According to GGA-PBEsol, cubic intermetallic Na2AgSn in F-43m, cubic (remark: without LO-TO splitting) has a top optical phonon of 194 cm⁻¹.

According to r²SCAN+rVV10, monoclinic potassium sodium yttrium chloride K2NaYCl6 in P2_1/c, monoclinic has a volume of 27 Å³ per atom.